BiMg2KSe(010) surface (Cmcm) was studied in r²SCAN+rVV10, where its specific surface energy equals 0.30 J/m².
Within HSE06 with spin–orbit coupling, holes in Ba2YGaTe5 (Cmc21) is found to have a peak thermoelectric power factor per relaxation time at 300 K for a thermopower magnitude of 100 μV/K or more of 4.3 ×10¹⁰ W/(m K² s).
Within HSE06 with spin–orbit coupling, an InAs0.6875Sb0.3125/In0.0625Al0.9375Sb heterostructure grown on GaSb(001) is found to have a conduction band offset Ec(In0.0625Al0.9375Sb) − Ec(InAs0.6875Sb0.3125) of 1.300 eV and a theoretical bandgap of In0.0625Al0.9375Sb of 1.402 eV.
Within r²SCAN+U, FeNiZnF6 (P42nm) is found to have a compression modulus of 118 GPa.
Sn4Pt2La3 (C2/m) was studied in r2SCAN, where its mean imaginary part of the interband dielectric function from 800 to 2500 nm equals 27.
Within MS-PBEl, the (110) surface of Ti8AlSb2 (C2/m) (11.8 Å film) is found to have a work function Φ of 3.55 eV.
Within PBEsol, RuMo2V3 (P4/mmm) is found to have a lowest q = 0 optical phonon frequency ν_opt (minus sign if imaginary) of 100.0 cm^-1, an e-ph resistivity at 300 K (I ∥ ab) of 9.322 micro-ohm cm, a phonon-limited resistivity along the c axis at 300 K of 13.24 micro-ohm cm, an electron-phonon coupling constant λ of 0.433 and an electron mean free path (EMFP) at 300 K of 8.394 nm.
ReLi5N4 (Pmmn) was studied in HSE06, where its theoretical energy band gap equals 4.08 eV.
Ag9CaSr2 (R-3m) was studied in r2SCAN, where its heat of formation equals -0.19 eV atom⁻¹.
Within HSE06, TaHf15O32 (P1) is found to have a theoretical energy band gap of 1.54 eV.
Within r2SCAN, Ga4IrRuY2 (Amm2) is found to have an Y 4d PDOS per atom integrated over occupied states of 2.0, an Y 4d-band center vs. EF (occupied states) of -2.67 eV, a Ru 4d PDOS per atom integrated over occupied states of 7.5, a Ru 4d-band center vs. EF (occupied states) of -1.94 eV, an Ir 5d PDOS per atom integrated over occupied states of 8.1 and an Ir 5d-band center vs. EF (occupied states) of -2.73 eV.
Be4TeO7 (F-43m) was studied in r2SCAN, where its highest longitudinal piezoelectric constant e equals 0.00 C/m², its largest longitudinal piezoelectric charge coefficient equals 0.0 pC/N, its maximum shear piezoelectric response d_shear equals 0.0 pC/N, its hydrostatic charge coefficient dh (absolute value) equals 0.0 pC/N, its maximum longitudinal piezoelectric voltage coefficient equals 0.1 mV m/N and its largest squared thickness coupling factor equals 0.0 %.
MoV8(100) surface (I4/mmm) (4.5 Å thick) was studied in LDA, where its work function Φ equals 4.06 eV.
Zr3Ca2O8 (C2/m) (at T = 300 K) was studied in r2SCAN, where its ω at 50% κph accumulation equals 67 cm^-1 and its ω at 90% κph accumulation equals 186 cm^-1.
N-type carriers in SnInSe3 (P-1) was studied in HSE06 with spin–orbit coupling, where its highest power factor normalised by the relaxation time at 300 K equals 0.031 ×10¹⁰ W/(m K² s), its highest power factor normalised by the relaxation time at 600 K equals 0.17 ×10¹⁰ W/(m K² s) and its highest power factor normalised by the relaxation time at 900 K equals 0.33 ×10¹⁰ W/(m K² s).
Within r2SCAN, Sn4Zn4Sr3 (Immm) is found to have a Bader partial charge averaged over Sr sites of 1.40 e, a Bader partial charge averaged over Zn sites of -0.20 e and a Bader partial charge averaged over Sn sites of -0.85 e.